DFT results

According to r²SCAN, L12 Pd3Pt in #221 has a unit cell volume (Z = 1) of 59.85 Å³ and a volume per atom of 14.96 Å³.
According to PBE+U, F4Li2Mn in #95 has a conventional cell volume (28 atoms) of 319.2 Å³ and a volume per atom of 11.40 Å³.
According to GFN1-xTB (tight binding), Al5As5GaP in #6 has a conventional cell volume (Z = 1) of 263.0 Å³.
According to GGA-PBE, Al2GaInN4 in #111 has a conventional cell volume of 97.12 Å³, a number of formula units Z of 1 and a volume per atom of 12.14 Å³.
According to SevenNet-0+D3(BJ) (machine-learned potential), AsBa2OPZn2 in #8 has a volume of the unit cell (14 atoms) of 304.8 Å³.
According to SevenNet-l3i5 (machine-learned potential), B4Ti3 in #71 has a volume of the conventional unit cell (Z = 2) of 136.4 Å³ and a volume per atom of 9.741 Å³.
At the GGA-PBEsol level, Ag3BiO4 in Amm2 shows a cell volume V of 238.0 Å³ and a number of atoms in the cell of 16.
At the r²SCAN+rVV10 level, InMoS2 in #164 shows a cell volume of 163.2 Å³, a number of atoms in the cell of 8 and a volume per atom of 20.40 Å³.